Simulation summary

Zr5Al3 [I4/mmm] by r²SCAN -> conventional cell volume 321.4 Å³, number of atoms in the cell 16